When PtIn (P6<sub>3</sub>/mmc) is calculated with PET-MAD corrected by r2SCAN, by thermodynamic integration, the melting point is 1231 K, the heat of fusion by a potential corrected by DFT is 41.2 kJ/mol and the change of volume on melting by a potential corrected by DFT is -1.2 %.